DFT results

With r²SCAN, we obtain for tetragonal Cu₂BaBP (I4mm, No. 107) a unit cell volume of 177.5 Å³, a number of atoms in the cell of 10 and a volume per atom of 17.75 Å³.